crystal; space group; functional; formation energy relative to the convex hull [meV/atom]; E_coh [eV per atom]; density of states at the Fermi level [per eV per atom]; band-structure Sommerfeld coefficient γ_band [mJ/(mol K²)]; mass density [g/cc]
Ti3VFe8; R3m; r²SCAN; 47; 4.82; 0.95; 26.9; 6.77